First-principles data

Task: estimate the r²SCAN+U result for CoF6MgSn (#149).
Answer: computed VBM–CBM gap 3.6 eV

Task: estimate the HSE06 result for C14H32B2MnO18 (#2).
Answer: computed VBM–CBM gap 3.5 eV

Task: estimate the DD-RSH-CAM with spin-orbit coupling result for Ba3O7Sr4 (#71).
Answer: computed VBM–CBM gap 5.2 eV

Task: estimate the PBEsol result for AuYZr2 (#99) (on the lattice of YZr2Ni).
Answer: computed VBM–CBM gap 0.0 eV

Q: What does HSE06 give for Ag2CdGeS2Se2 (#1)?
A: The computed VBM–CBM gap is 1.5 eV.

Task: estimate the HSE06 result for Cd5HgS6 (#157) (on the lattice of Cd5HgSe6).
Answer: computed VBM–CBM gap 1.6 eV

Q: What does HSE06 give for Fe5Ir (P4/mmm)?
A: The computed VBM–CBM gap is 0.0 eV.

Q: What does PBEsol give for Co8N (#225)?
A: The computed VBM–CBM gap is 0.0 eV.

Q: What does r2SCAN give for C6Te2F12 (P21/c)?
A: The computed VBM–CBM gap is 2.1 eV.

Task: estimate the HSE06 result for Cs3MnO4 (#121) (on the lattice of Cs3ReO4).
Answer: computed VBM–CBM gap 3.7 eV

Q: What does HSE06 give for Ga3N5Sr3 (#2)?
A: The computed VBM–CBM gap is 2.5 eV.

Q: What does PBEsol give for Ag2CdS4Sn (#6) (+3% uniaxial strain along [100])?
A: The computed VBM–CBM gap is 0.0 eV.